DFT results

[spin-polarised G0W0 from r2SCAN (with PBEsol+U's spin-orbit coupling added)] MnGeO4 [I41md], start: r²SCAN: splitting between majority- and minority-spin CBMs in r²SCAN-based G0W0 with spin-orbit interaction = 0.00 eV, energy of the lowest unoccupied d level above the conduction band minimum (G0W0 on r2SCAN, with SOC) = 0.00 eV